Calculated properties

We ran HSE06+D3(BJ) on CdI2-type VTe₂ (+2.25% [11̄00]/[112̄0] shear strain) and found that its density of states N(E) averaged over approximately E_F ± 0.2 eV is 0.270 states/eV per atom, its spin polarisation in the vicinity of the Fermi level is 48.08 %, its max. atomic spin moment m_s is 1.652 μB, its E(ε) − E(0) is -6.375 meV per atom and its τ is -1.133 GPa.
When the (11-20) surface of LiReO3 [R3c] (10.1 Å film) is calculated with AM05, the density of states N(E) averaged over approximately E_F ± 0.2 eV is 0.428 states/eV per atom.